Computed values

Within r2SCAN shifted to the HSE06 gap, Ba4YCuW2O12 (P4/mmm) is found to have a refractive index for 589 nm light polarised normal to the c axis of 2.32 and a refractive index along the c axis at 589 nm of 2.33.
Within r2SCAN with HSE06 band edges, a Li-site vacancy in β-LiAsSe₂ (in the growth environment that most promotes this defect) (remark: further charges may be stable) is found to have an energy of formation for net charge +1 with the electron chemical potential at the VBM of 0.95 eV, an energy of formation for net charge 0 with the electron chemical potential at the VBM of 0.96 eV and an energy of formation for net charge -1 with the electron chemical potential at the VBM of 1.32 eV.
Within r2SCAN shifted to the HSE06 gap, yttrium disulfide (Pnma, No. 62) is found to have a real part of the refractive index for E ∥ a at 589 nm of 3.34, a real part of the refractive index for E ∥ b at 589 nm of 2.78 and a refractive index along the c axis at 589 nm of 3.05.
Mn2Ni9Ga (P4/mmm) was studied in r2SCAN meta-GGA, where its electric field gradient V_zz at Mn equals 0.03 ×10²¹ V/m² and its electric field gradient V_zz at Ga equals 0.01 ×10²¹ V/m².